compound; space group; system; functional; remark; result
MgCN2; R-3m; Mg-site Sc (Sc_Mg), in the growth regime where the defect forms most readily; r2SCAN with HSE06 band edges; further charges may be stable; "formation energy E_f of the defect with charge +1 for a Fermi level at the top of the valence band -1.02 eV; formation energy E_f of the defect with charge 0 for a Fermi level at the top of the valence band 2.78 eV; formation energy E_f of the defect with charge -1 for a Fermi level at the top of the valence band 6.47 eV; formation energy E_f of the defect with charge -2 for a Fermi level at the top of the valence band 11.25 eV; formation energy E_f of the defect with charge -3 for a Fermi level at the top of the valence band 16.41 eV"
CuGeAsS; R3m; Cu monovacancy (V_Cu), in the growth regime where the defect forms most readily; r2SCAN with HSE06 band edges; -; "formation energy E_f of the defect with charge 0 for a Fermi level at the top of the valence band 0.69 eV; formation energy E_f of the defect with charge -1 for a Fermi level at the top of the valence band 0.77 eV"
strontium yttrium fluoride (SrYF5); C2/c; F interstitial (F_i), in the growth regime where the defect forms most readily; r2SCAN with HSE06 band edges; -; "formation energy E_f of the defect with charge +1 for a Fermi level at the top of the valence band 1.07 eV; formation energy E_f of the defect with charge 0 for a Fermi level at the top of the valence band 2.13 eV; formation energy E_f of the defect with charge -1 for a Fermi level at the top of the valence band 4.23 eV"
In2MoO4(TeO3)2; P21/c; Mo on Te's site, site 4e at 0.39 0.23 0.76, in the growth that favours it most; r2SCAN+rVV10 with HSE06 band edges; -; "formation energy E_f of the defect with charge +2 for a Fermi level at the top of the valence band -2.99 eV; formation energy E_f of the defect with charge 0 for a Fermi level at the top of the valence band 1.89 eV; formation energy E_f of the defect with charge -1 for a Fermi level at the top of the valence band 4.85 eV; formation energy E_f of the defect with charge -3 for a Fermi level at the top of the valence band 12.46 eV; formation energy E_f of the defect with charge -4 for a Fermi level at the top of the valence band 16.88 eV"
B3 MgTe; -; Te interstitial (Te_i), in the growth regime where the defect forms most readily; r2SCAN+rVV10 with HSE06 band edges; further charges may be stable; "formation energy E_f of the defect with charge +3 for a Fermi level at the top of the valence band 0.61 eV; formation energy E_f of the defect with charge +2 for a Fermi level at the top of the valence band 0.33 eV; formation energy E_f of the defect with charge +1 for a Fermi level at the top of the valence band 0.99 eV; formation energy E_f of the defect with charge 0 for a Fermi level at the top of the valence band 1.57 eV; formation energy E_f of the defect with charge -2 for a Fermi level at the top of the valence band 7.77 eV"
Cu2HgGeSeS3; Cm; Cu-site Ni (Ni_Cu), in the growth regime where the defect forms most readily; r2SCAN with HSE06 band edges; -; "formation energy E_f of the defect with charge +1 for a Fermi level at the top of the valence band 0.03 eV; formation energy E_f of the defect with charge 0 for a Fermi level at the top of the valence band 0.70 eV; formation energy E_f of the defect with charge -1 for a Fermi level at the top of the valence band 2.02 eV"
monoclinic SiAs; -; As monovacancy (V_As), 4i site at (0.35, 0, 0.95), under the growth conditions most favorable for the defect; r2SCAN+rVV10 with HSE06 band edges; further charges may be stable; "formation energy E_f of the defect with charge +1 for a Fermi level at the top of the valence band 2.43 eV; formation energy E_f of the defect with charge 0 for a Fermi level at the top of the valence band 2.54 eV; formation energy E_f of the defect with charge -1 for a Fermi level at the top of the valence band 3.07 eV; formation energy E_f of the defect with charge -2 for a Fermi level at the top of the valence band 4.56 eV"
tin oxide (SnO); Pmn21; O-site C (C_O), in the growth regime where the defect forms most readily; r2SCAN+rVV10 with HSE06 band edges; -; formation energy E_f of the defect with charge -2 for a Fermi level at the top of the valence band 6.21 eV
rubidium copper tantalum selenide (Rb2CuTaSe4); Fddd; Ta-site Co (Co_Ta), in the growth regime where the defect forms most readily; r2SCAN+rVV10 with HSE06 band edges; further charges may be stable; "formation energy E_f of the defect with charge +1 for a Fermi level at the top of the valence band 0.91 eV; formation energy E_f of the defect with charge 0 for a Fermi level at the top of the valence band 1.13 eV; formation energy E_f of the defect with charge -1 for a Fermi level at the top of the valence band 2.43 eV; formation energy E_f of the defect with charge -2 for a Fermi level at the top of the valence band 4.74 eV; formation energy E_f of the defect with charge -3 for a Fermi level at the top of the valence band 7.95 eV"
calcium aluminum tantalum oxide (CaAlTaO5); C2/c; Al monovacancy (V_Al), in the growth regime where the defect forms most readily; r2SCAN with HSE06 band edges; -; "formation energy E_f of the defect with charge +3 for a Fermi level at the top of the valence band 0.18 eV; formation energy E_f of the defect with charge +2 for a Fermi level at the top of the valence band 1.54 eV; formation energy E_f of the defect with charge +1 for a Fermi level at the top of the valence band 3.21 eV; formation energy E_f of the defect with charge -2 for a Fermi level at the top of the valence band 8.66 eV; formation energy E_f of the defect with charge -3 for a Fermi level at the top of the valence band 10.63 eV"
half-Heusler ScPtSb; F-43m; Sb-site Te (Te_Sb), in the growth regime where the defect forms most readily; r2SCAN with HSE06 band edges; further charges may be stable; "formation energy E_f of the defect with charge +1 for a Fermi level at the top of the valence band 0.39 eV; formation energy E_f of the defect with charge 0 for a Fermi level at the top of the valence band 1.28 eV"
ordered BeSe0.5S0.5; I-42d; Se interstitial (Se_i), in the growth regime where the defect forms most readily; r2SCAN with HSE06 band edges; -; "formation energy E_f of the defect with charge +2 for a Fermi level at the top of the valence band 3.02 eV; formation energy E_f of the defect with charge +1 for a Fermi level at the top of the valence band 3.67 eV"
silver gallium aluminum sulfide (Ag2GaAlS4); I-4; Al-site Si (Si_Al), in the growth regime where the defect forms most readily; r2SCAN with HSE06 band edges; -; "formation energy E_f of the defect with charge +1 for a Fermi level at the top of the valence band -0.94 eV; formation energy E_f of the defect with charge -1 for a Fermi level at the top of the valence band 4.31 eV"
ferroelectric LiTaO3; R3c; interstitial H, in the growth that favours it most; r2SCAN with HSE06 band edges; -; "formation energy E_f of the defect with charge +1 for a Fermi level at the top of the valence band -2.52 eV; formation energy E_f of the defect with charge -1 for a Fermi level at the top of the valence band 6.63 eV"
scandium indium oxide (ScInO3); R-3; H at an interstitial site (H_i), in the growth regime where the defect forms most readily; r2SCAN with HSE06 band edges; -; "formation energy E_f of the defect with charge +1 for a Fermi level at the top of the valence band -1.87 eV; formation energy E_f of the defect with charge -1 for a Fermi level at the top of the valence band 6.21 eV"
AgSbF6; Ia-3; O on F's site, in the growth that favours it most; r2SCAN with HSE06 band edges; further charges may be stable; formation energy E_f of the defect with charge -1 for a Fermi level at the top of the valence band 3.25 eV
CdGaPS; R3m; Ga monovacancy (V_Ga), in the growth regime where the defect forms most readily; r2SCAN with HSE06 band edges; -; "formation energy E_f of the defect with charge +3 for a Fermi level at the top of the valence band 1.00 eV; formation energy E_f of the defect with charge +2 for a Fermi level at the top of the valence band 1.88 eV; formation energy E_f of the defect with charge +1 for a Fermi level at the top of the valence band 2.06 eV; formation energy E_f of the defect with charge 0 for a Fermi level at the top of the valence band 3.48 eV; formation energy E_f of the defect with charge -1 for a Fermi level at the top of the valence band 4.74 eV; formation energy E_f of the defect with charge -2 for a Fermi level at the top of the valence band 5.81 eV"
chalcopyrite CuAlS2; -; Cu-on-Al antisite defect (Cu_Al), in the growth regime where the defect forms most readily; r2SCAN with HSE06 band edges; -; formation energy E_f of the defect with charge -2 for a Fermi level at the top of the valence band 3.19 eV
RbTiO(PO4); Pna21; Ti-site Al (Al_Ti), 4a (0.25, 0.76, 0.82), allowed μi giving the lowest defect ΔHf; r2SCAN with HSE06 band edges; -; formation energy E_f of the defect with charge -1 for a Fermi level at the top of the valence band 2.75 eV
double perovskite Ba2ScTaO6; Fm-3m; Sc-site Nd (Nd_Sc), in the growth regime where the defect forms most readily; r2SCAN with HSE06 band edges; -; formation energy E_f of the defect with charge 0 for a Fermi level at the top of the valence band 0.93 eV
ordered In0.25Al0.75P; P-43m; In-site Ce (Ce_In), in the growth regime where the defect forms most readily; r2SCAN with HSE06 band edges; -; "formation energy E_f of the defect with charge +2 for a Fermi level at the top of the valence band 2.27 eV; formation energy E_f of the defect with charge +1 for a Fermi level at the top of the valence band 2.02 eV; formation energy E_f of the defect with charge 0 for a Fermi level at the top of the valence band 2.60 eV; formation energy E_f of the defect with charge -1 for a Fermi level at the top of the valence band 5.36 eV"
MgHgSi2P4; I-4; Mg-on-Hg antisite defect (Mg_Hg), in the growth regime where the defect forms most readily; r2SCAN with HSE06 band edges; -; formation energy E_f of the defect with charge 0 for a Fermi level at the top of the valence band -0.05 eV
BeCN2; I-4m2; H at an interstitial site (H_i), in the growth regime where the defect forms most readily; r2SCAN with HSE06 band edges; -; "formation energy E_f of the defect with charge +1 for a Fermi level at the top of the valence band 0.01 eV; formation energy E_f of the defect with charge 0 for a Fermi level at the top of the valence band 1.79 eV; formation energy E_f of the defect with charge -1 for a Fermi level at the top of the valence band 4.21 eV"
bismuth indium oxide (Bi3InO6); R-3; In-site Fe (Fe_In), 3a (0, 0, 0), allowed μi giving the lowest defect ΔHf; r2SCAN with HSE06 band edges; further charges may be stable; "formation energy E_f of the defect with charge +2 for a Fermi level at the top of the valence band -1.85 eV; formation energy E_f of the defect with charge -1 for a Fermi level at the top of the valence band 2.51 eV; formation energy E_f of the defect with charge -2 for a Fermi level at the top of the valence band 6.01 eV"